DFT results

Task: estimate the phonons alone in PBEsol, at 300 K result for NaPt3O6 in Cmmm, No. 65.
Answer: mean free path of electrons at 300 K 20.6 nm